Simulation summary

iron tetraboride (space group P6$_{3}$/mmc) by PET-OMat-S (machine-learned potential) -> unit cell volume (Z = 2) 71.25 Å³
Li$_{5}$Al$_{3}$Mo$_{2}$O$_{10}$ (space group Pc) by r2SCAN+U -> volume of the unit cell (Z = 4) 811.2 Å³
AgYPo$_{2}$ (space group R$\bar{3}$m) by r2SCANh -> unit cell volume (hexagonal axes, 12 atoms) 376.6 Å³
Ge$_{3}$Sn$_{3}$S$_{4}$Se$_{2}$ (space group P3m1) by PBEsol -> volume of the conventional unit cell 266.5 Å³, number of atoms in the cell 12, volume per atom 22.21 Å³
Ca$_{2}$In$_{2}$Se$_{5}$ (space group P$\bar{3}$m1) by PET-MAD-S 1.6+D3(BJ) (machine-learned potential) -> unit cell volume (9 atoms) 254.9 Å³
barium tetrafluorostannate (space group P4/nmm) by r2SCAN+D3(BJ) -> unit cell volume 203.4 Å³, number of formula units Z 2
ScZrO (space group P4/nmm) by r2SCAN -> unit cell volume 91.47 Å³, number of atoms in the cell 6
orthorhombic LuFeO$_{3}$ by r2SCAN+U -> volume of the unit cell 219.2 Å³, number of atoms in the cell 20
Mg2Mn3O8 (space group C2/m) by CHGNet 0.3.0 (machine-learned potential) -> conventional cell volume 279.1 Å³, number of formula units Z 2
Zr$_{3}$Co$_{2}$Si$_{4}$ (space group C2/m) by r2SCAN -> volume of the unit cell 276.1 Å³, number of formula units Z 2, volume per atom 15.34 Å³
TaSbO$_{5}$ (space group I4mm) by PET-OMat-S (machine-learned potential) -> unit-cell volume (Z = 2) 264.3 Å³
TlNbO$_{4}$ (space group P2/c) by r2SCAN -> unit-cell volume (Z = 2) 154.0 Å³, volume per atom 12.83 Å³